Computed values

Compound & Space group & Method & Result \\
\hline
HfTiGe2Si2 & F222 & DFT-r2SCAN & unit cell volume 381.2 Å³; number of formula units Z 4 \\
Fe$_4$Mn & No. 69 & DFT-PBEsol & unit cell volume 215.5 Å³; number of formula units Z 4 \\
γ-titanium aluminide & - & DFT-r2SCAN & unit cell volume (2 atoms) 32.11 Å³ \\
Hf$_2$AgBO$_6$ & No. 14 & DFT-r2SCAN & unit cell volume 934.4 Å³; number of formula units Z 8 \\